First-principles data

Formula	Space group	System	Method	Result
Ti2NiPt2CuZn2	P-4m2	-	DFT-r2SCAN	quadrupole coupling size (Ni) 1.53 MHz; highest NQR line (Ni) 0.766 MHz; field gradient Vzz (Cu) -0.03 ×10²¹ V/m²; field gradient Vzz (Zn) -0.35 ×10²¹ V/m²; field gradient's asymmetry (Zn) 0.72; quadrupole coupling size (Zn) 1.02 MHz
CaY2S4	#62	T/K = 300	DFT-r2SCAN	lattice thermal conductivity 3.5 W/(m K); isotopically pure lattice thermal conductivity 3.5 W/(m K); lattice thermal conductivity in 100 nm grains 2.5 W/(m K); lattice thermal diffusivity 2.2 mm²/s; isochoric heat capacity 1.61 MJ/(m³ K); heat capacity weighted anharmonic linewidth percent of frequency 1.5
PbCu3TeO7	Pnma	-	r2SCAN+U	mean Bader charge (Pb) 1.45 e; mean Bader charge (Cu) 1.22 e; mean Bader charge (Te) 3.38 e; mean Bader charge (O) -1.21 e
KScO2	P63/mmc	-	DFT (LDA)	volume 12.9 Å³ per atom